When BaMoAsO6 in P312 is calculated with DFT-r2SCAN, the unit-cell volume is 130.9 Å³ and the number of atoms in the cell is 9.
When Bi2O3 (bismuth oxide) in Pnma is calculated with r2SCAN+rVV10, the unit cell volume (20 atoms) is 348.2 Å³ and the volume per atom is 17.41 Å³.